[r²SCAN + SOC] Dy1 Te2 Tl1 in R-3m (remark: The undoped crystal's own electrons and holes change the coefficient by 10 μV/K or more up to 10¹⁸ per cm³ at 900 K, and the second set's often at heavier doping and lower temperature too. Those values hang on the gap, and on giving electrons and holes the same relaxation time. r2SCAN usually makes a gap too narrow. In the DFT code and without spin-orbit coupling, HSE06 gives these bands a gap of 0.95 eV): undoped Seebeck coefficient at 600 K in the density-of-states scattering model = 517 uV/K, undoped Seebeck coefficient at 900 K in the density-of-states scattering model = 340 uV/K
[r²SCAN] Co1 Hf6 Ru5 in Immm: calculated band gap with SOC = 0.00 eV
[r²SCAN] tetragonal LaFeAsO: root-mean-square displacement of La along one axis at 298 K = 0.076 Å, root-mean-square displacement of Fe along one axis at 298 K = 0.090 Å, root-mean-square displacement of As along one axis at 298 K = 0.086 Å, root-mean-square displacement of O along one axis at 298 K = 0.084 Å
[r²SCAN+rVV10] S5 Tl2 Zr2 in C2/c: average QTAIM atomic volume of Tl = 29.2 Å^3, average QTAIM atomic volume of Zr = 13.8 Å^3, average QTAIM atomic volume of S = 29.6 Å^3
[r²SCAN+rVV10] Ba2 Pd3 Sb4 Sc1 in P-4m2: average QTAIM atomic volume of Ba = 26.4 Å^3, average QTAIM atomic volume of Sc = 13.0 Å^3, average QTAIM atomic volume of Pd = 23.2 Å^3, average QTAIM atomic volume of Sb = 29.4 Å^3
[r²SCAN with HSE06 band edges] Ba3 F10 Hf1 in Cmcm, F_i, in the growth that favours it most: E_f(q = +1, EF = E_VBM) = 0.60 eV, E_f(q = 0, EF = E_VBM) = 1.62 eV, E_f(q = -1, EF = E_VBM) = 3.27 eV
[r²SCAN] Cu2 Ge2 La3 Rh2 Si2 in Immm: orbital-resolved DOS at EF for Si 3p (eV⁻¹ per Si atom) = 0.32
[r²SCAN + SOC] NaVSi2O6 pyroxene: m_orb(V) for M ∥ b = -0.040 Bohr magnetons
[r²SCAN] Ag2 Cu1 In2 in C2/c: ΔHf = 0.02 eV atom⁻¹
[r²SCAN] V2 W5 in C2/m: average partial charge on vanadium by Bader partitioning = 0.81 e, average partial charge on tungsten by Bader partitioning = -0.32 e
[r²SCAN] B2 Mn5 Nb2 V1 in P4/mbm: site-resolved magnetic moment (Nb) = -0.45 Bohr magnetons, site-resolved magnetic moment (V) = -1.46 Bohr magnetons, site-resolved magnetic moment (B) = -0.16 Bohr magnetons
[r²SCAN] pabstite (BaSnSi3O9): in-plane strain for the best match to a 4H-SiC(0001) substrate without symmetry breaking = 8.9 %, area of the smallest cell lattice-matched to 4H-SiC(0001) to within 2% = 156 Å², lattice mismatch strain on 4H-SiC(0001) (best simple match that preserves symmetry) = 8.9 %, epitaxial strain on 4H-SiC(0001) at the optimal simple lattice match = 8.9 %
[r²SCAN+D3(BJ)] ordered Hf0.5Zr0.5S0.5Se1.5 in Pm: mean Hf–neighbor distance (6 nearest neighbors) = 2.641 Å
[LDA] SbOBr in P4/nmm: calculated minimum vertical band gap = 1.832 eV
[HSE06] Cd1 Cu1 O4 Pd1 in Imma: calculated min. direct gap = 2.24 eV
[r²SCAN] BeSeO3·H2O in P2_12_12_1: root-mean-square displacement of Be along one axis at 298 K = 0.100 Å, root-mean-square displacement of H along one axis at 298 K = 0.160 Å, root-mean-square displacement of Se along one axis at 298 K = 0.091 Å, root-mean-square displacement of O along one axis at 298 K = 0.117 Å